Task: estimate the r²SCAN result for SrMgPd₂Ge₂ in No. 164.
Answer: wavelength (dip in reflectance) 430 nm and reflectance (dip in reflectance) 25 %

Task: estimate the r²SCAN result for Zr2IrCu in Fm-3m.
Answer: wavelength (dip in reflectance) 460 nm and reflectance (dip in reflectance) 28 %

Q: What does r²SCAN give for Y₂Zn₅Ga₃ in No. 115?
A: The wavelength (dip in reflectance) is 400 nm and the reflectance (dip in reflectance) is 54 %.

Task: estimate the r²SCAN result for LaPt2GaAl in I-4m2.
Answer: wavelength (dip in reflectance) 480 nm and reflectance (dip in reflectance) 36 %

Task: estimate the r²SCAN result for LaMgPd in No. 189.
Answer: wavelength (dip in reflectance) 400 nm and reflectance (dip in reflectance) 40 %

Q: What does r²SCAN give for AgAuBi in No. 216?
A: The wavelength (dip in reflectance) is 730 nm and the reflectance (dip in reflectance) is 20 %.

Q: What does r²SCAN give for NbPdAu in No. 107?
A: The wavelength (dip in reflectance) is 410 nm and the reflectance (dip in reflectance) is 45 %.

Task: estimate the r²SCAN result for Co₇NiSi₁₆ in No. 225.
Answer: wavelength (dip in reflectance) 620 nm and reflectance (dip in reflectance) 22 %

Q: What does r²SCAN give for Ti₅Rh₆Au in No. 71?
A: The wavelength (dip in reflectance) is 600 nm and the reflectance (dip in reflectance) is 51 %.

Task: estimate the r²SCAN result for Zr₃TiO in No. 221.
Answer: wavelength (dip in reflectance) 480 nm and reflectance (dip in reflectance) 56 %

Task: estimate the r²SCAN result for WRhPd in Cmcm.
Answer: wavelength (dip in reflectance) 470 nm and reflectance (dip in reflectance) 57 %

Q: What does r²SCAN give for Ta4SiSe8 in F-43m?
A: The wavelength (dip in reflectance) is 390 nm and the reflectance (dip in reflectance) is 25 %.